Q: What does LDA+SOC give for ZrPtGe (P-6m2) (remark: doubtful: it includes the strain energy of another functional's geometry)?
A: The energy per atom referenced to the F-43m structure is 45.35 meV atom⁻¹.